Computed values

N1 O2 Pa1 Ra1 (space group #123) was studied in DFT (r2SCAN), where its conventional cell volume (Z = 1) equals 88.60 Å³.

SeO2 (space group Fdd2) was studied in DFT (PBEsol), where its volume of the unit cell equals 333.8 Å³ and its number of atoms in the cell equals 24.